SevenNet-l3i5 (machine-learned potential) gives LiFeMn₂O₆ in R3 a volume of the conventional unit cell (hexagonal axes, Z = 3) of 294.5 Å³ and a volume per atom of 9.816 Å³.
r²SCAN predicts that Al₄Te₃O₃ in Cm has a volume of the conventional unit cell of 433.0 Å³ and a number of formula units Z of 2.
HSE predicts that Zn₄SeSPo₂ in I4̄ has a volume of the conventional unit cell of 420.5 Å³ and a number of atoms in the cell of 16.
r²SCAN predicts that ReAlGe in P4/nmm has a volume of the conventional unit cell of 85.92 Å³ and a number of formula units Z of 2.
GFN1-xTB (tight binding) gives Co₃NiSi₈ in C2/m a volume of the conventional unit cell (24 atoms) of 333.4 Å³.
r2SCAN+D3(BJ)+SOC gives YZrCu₂Ga₂ in P6̄m2 a volume of the conventional unit cell of 105.4 Å³, a number of formula units Z of 1 and a volume per atom of 17.57 Å³.
r2SCAN+U predicts that MnCrO₄ (manganese chromate) in P1̄ has a volume of the conventional unit cell of 168.8 Å³ and a number of atoms in the cell of 18.
CAM-B3LYP gives Na₂PtO₃ in C2/m a volume of the conventional unit cell (24 atoms) of 267.3 Å³.
rev-vdW-DF2 predicts that chalcopyrite silver aluminum telluride has a volume of the conventional unit cell of 500.4 Å³ and a number of atoms in the cell of 16.
r²SCAN predicts that Cs₂Al₂N₂S in C2/m has a volume of the conventional unit cell (Z = 2) of 291.9 Å³.
SevenNet-0 (machine-learned potential) gives WB₂ (tungsten diboride) in R3̄m a volume of the conventional unit cell (hexagonal axes) of 167.0 Å³ and a number of formula units Z of 6.
r2SCAN+rVV10 predicts that YBe₂B₁₃ in C2/m has a volume of the conventional unit cell (64 atoms) of 505.6 Å³.
GGA-PBEsol predicts that W₂GeSiTe₈ in Pmmm has a volume of the conventional unit cell of 342.7 Å³ and a number of formula units Z of 1.
HSE predicts that TlMgYCl₆ in P312 has a volume of the conventional unit cell of 281.6 Å³, a number of atoms in the cell of 9 and a volume per atom of 31.28 Å³.
r²SCAN predicts that In₃Al₂P₅ in R3m has a volume of the conventional unit cell (hexagonal axes) of 707.7 Å³ and a number of formula units Z of 3.
GGA-PBEsol predicts that ScYN2 in P4/mmm has a volume of the conventional unit cell of 51.32 Å³ and a number of atoms in the cell of 4.
HISS predicts that Ag₄Au₄Ge in I4/mmm has a volume of the conventional unit cell (18 atoms) of 315.0 Å³.
r²SCAN predicts that Ag11CuSn4 in Fmm2 has a volume of the conventional unit cell of 1181 Å³ and a number of formula units Z of 4.
MACE-MPA-0 (machine-learned potential) predicts that Al₄HfZrO₁₀ in Amm2 has a volume of the conventional unit cell of 364.7 Å³, a number of formula units Z of 2 and a volume per atom of 11.40 Å³.
r2SCAN+rVV10 gives CuPtAsS₂ in Cmc2₁ a volume of the conventional unit cell (20 atoms) of 346.2 Å³.
r²SCAN predicts that Rh₂Ga₂Ge in P3̄m1 has a volume of the conventional unit cell of 77.49 Å³, a number of atoms in the cell of 5 and a volume per atom of 15.50 Å³.
r2SCAN+U predicts that CrRuO₄ in P2₁/m has a volume of the conventional unit cell of 132.4 Å³, a number of atoms in the cell of 12 and a volume per atom of 11.03 Å³.
r²SCAN gives Si₂N₃H₃F₂ in Fdd2 a volume of the conventional unit cell of 868.8 Å³ and a number of atoms in the cell of 80.
GGA-PBE predicts that NbTaMo2 in Fm-3m has a volume of the conventional unit cell of 269.0 Å³ and a number of formula units Z of 4.